Simulation summary

[r2SCAN+rVV10] AuSiF6 in P-1: max. phonon frequency = 912 cm-1, highest LO phonon frequency at Γ = 912 cm-1, average phonon frequency = 352 cm-1, ΘD from the first moment of the phonon DOS = 675 K, widest phononic band gap = 82 cm-1, energy of zero-point lattice vibrations = 65.4 meV/atom
[r2SCAN+U] BaMnRuO6 in P312 (remark: has imaginary modes; may be too low, without LO-TO splitting): max. phonon frequency = 713 cm-1
[r2SCAN+U] PdVF6 in P-1: max. phonon frequency = 703 cm-1, highest LO phonon frequency at Γ = 703 cm-1, average phonon frequency = 290 cm-1, ΘD from the first moment of the phonon DOS = 557 K, widest phononic band gap = 12 cm-1, energy of zero-point lattice vibrations = 54.0 meV/atom
[DFT (r2SCAN)] Na5Sn2 in R-3m: max. phonon frequency = 188 cm-1, average phonon frequency = 113 cm-1, ΘD from the first moment of the phonon DOS = 217 K, widest phononic band gap = 0 cm-1, energy of zero-point lattice vibrations = 21.0 meV/atom, specific heat at constant volume at 298 K = 0.481 J/g·K
[DFT (r2SCAN)] ordered In0.125Ga0.875N in Cm: max. phonon frequency = 725 cm-1, highest LO phonon frequency at Γ = 725 cm-1, average phonon frequency = 407 cm-1, ΘD from the first moment of the phonon DOS = 781 K, widest phononic band gap = 184 cm-1, energy of zero-point lattice vibrations = 75.7 meV/atom
[DFT (r2SCAN)] apatite-type Sr10(PO4)6S: max. phonon frequency = 1112 cm-1, highest LO phonon frequency at Γ = 1112 cm-1, average phonon frequency = 413 cm-1, ΘD from the first moment of the phonon DOS = 793 K, widest phononic band gap = 343 cm-1, energy of zero-point lattice vibrations = 76.9 meV/atom
[DFT (r2SCAN)] Fe3Al2B2 in Cmmm: max. phonon frequency = 900 cm-1, average phonon frequency = 363 cm-1, ΘD from the first moment of the phonon DOS = 697 K, widest phononic band gap = 112 cm-1, energy of zero-point lattice vibrations = 67.6 meV/atom, specific heat at constant volume at 298 K = 0.551 J/g·K
[DFT (r2SCAN)] GdMoO4Br in P-1: max. phonon frequency = 976 cm-1, highest LO phonon frequency at Γ = 971 cm-1, average phonon frequency = 318 cm-1, ΘD from the first moment of the phonon DOS = 609 K, widest phononic band gap = 324 cm-1, energy of zero-point lattice vibrations = 59.1 meV/atom
[DFT (r2SCAN)] CaPdSi in P21/c: max. phonon frequency = 378 cm-1, average phonon frequency = 185 cm-1, ΘD from the first moment of the phonon DOS = 354 K, widest phononic band gap = 46 cm-1, energy of zero-point lattice vibrations = 34.3 meV/atom, specific heat at constant volume at 298 K = 0.397 J/g·K
[DFT (r2SCAN)] MgSi(BO3)2 in R-3: max. phonon frequency = 1457 cm-1, highest LO phonon frequency at Γ = 1457 cm-1, average phonon frequency = 616 cm-1, ΘD from the first moment of the phonon DOS = 1182 K, widest phononic band gap = 251 cm-1, energy of zero-point lattice vibrations = 114.6 meV/atom
[DFT (r2SCAN)] La2OSeF2 in P63/m: max. phonon frequency = 495 cm-1, average phonon frequency = 211 cm-1, ΘD from the first moment of the phonon DOS = 405 K, widest phononic band gap = 0 cm-1, energy of zero-point lattice vibrations = 39.3 meV/atom, specific heat at constant volume at 298 K = 0.329 J/g·K
[r2SCAN+U] CuMn2CrO6 in P1 (remark: may be too low, without LO-TO splitting): max. phonon frequency = 643 cm-1